NaZnHP₂O₇ (space group No. 2); r2SCAN; bulk/shear modulus ratio: 1.84; vl: 5.78 km s⁻¹; transverse speed of sound: 3.24 km s⁻¹; average sound velocity: 3.61 km s⁻¹; ΘD: 487 K; minimum lattice thermal conductivity: 1.4 W/(m K)
Ru₅PdAl₆ (space group No. 71); r2SCAN; nearest-neighbour Ru–Al distance: 2.55 Å; nearest-neighbour Pd–Al distance: 2.63 Å
MgAl₂Se₄ (space group No. 121); MACE-MPA-0+D3(BJ) (machine-learned potential); mean atomic volume: 24.4 Å^3/atom
SnGeSi₄ (space group No. 44); PBEsol; bulk elastic modulus: 77 GPa
Nb₃Te₂ (space group No. 11); r2SCAN; occupation n_4d per Nb atom: 4.4; occupied Nb 4d band centre relative to EF: -2.41 eV; occupation n_5s per Te atom: 1.7; occupied Te 5s band centre relative to EF: -12.66 eV; occupation n_5p per Te atom: 4.1; occupied Te 5p band centre relative to EF: -4.49 eV
alpha-beryllium dichloride, point defect Sc(Be), growth conditions giving the lowest defect formation energy; r2SCAN+rVV10 with HSE06 band edges; charge-state +1 formation energy (EF at the VB maximum): -1.97 eV; charge-state 0 formation energy (EF at the VB maximum): 2.36 eV; charge-state -1 formation energy (EF at the VB maximum): 8.96 eV; charge-state -2 formation energy (EF at the VB maximum): 16.70 eV; charge-state -3 formation energy (EF at the VB maximum): 25.53 eV
MgZn7S4Se4 (space group P3m1); PBEsol; formation enthalpy: -0.80 eV/atom
CrPd₅Ag₂ (space group No. 139); r2SCAN; Cr-site Vzz: 1.26 ×10²¹ V/m²; chromium electric field gradient (EFG) asymmetry parameter: 0.47; Cr NQCC (absolute value): 4.55 MHz; highest-frequency Cr NQR line: 2.36 MHz; Ag-site Vzz: -1.42 ×10²¹ V/m²; silver electric field gradient (EFG) asymmetry parameter: 0.03
MgS(100) grown on Ge₄As₂Te₇(0001); r2SCAN+rVV10; work of interfacial separation: 0.34 J m⁻²; minimum distance across the interface d_min: 3.27 Å; interface dipole barrier: 0.11 eV
Ba₃Pt₂Ag₃ (space group No. 63); r2SCAN; mean atomic volume: 29.5 Å^3/atom
ordered MgSe₀.₅S₀.₅ (space group No. 156); r2SCAN; average electron effective mass: 0.26 m0
Ru₂Co (space group No. 15); HSE06 (remark: doubtful: the cell isn't fully relaxed); magnetic moment: 0.73 μ_B/atom
Sr₄RhNbO₈ (space group No. 65), electrons as charge carriers; r2SCAN + spin-orbit coupling; maximum power factor divided by relaxation time at 300 K: 9.0 ×10¹⁰ W/(m K² s); maximum power factor divided by relaxation time at 600 K: 17 ×10¹⁰ W/(m K² s); maximum power factor divided by relaxation time at 900 K: 24 ×10¹⁰ W/(m K² s)
Y6NiSn2 (space group P-62m), Ge substituting for Sn, 1 in 6; PBEsol; mean density of states in a window of roughly ±0.4 eV centred on EF: 1.268 states/eV per atom
C₁₈H₁₀ClN₃O₃ (space group No. 2); HSE06; calculated direct band gap: 3.68 eV; calculated band gap in the presence of spin-orbit coupling: 3.63 eV
Mg2GeS4 (space group I-42m), at 300 K; r2SCAN; lattice thermal conductivity (kL): 6.7 W/(m K); isotope-pure lattice thermal conductivity (LTC): 6.8 W/(m K); lattice thermal conductivity of a polycrystal with 100 nm grains: 4.2 W/(m K); thermal diffusivity due to phonons: 4.5 mm²/s; ρc_v: 1.51 MJ/(m³ K); specific-heat-weighted anharmonic phonon linewidth in percent of frequency: 1.3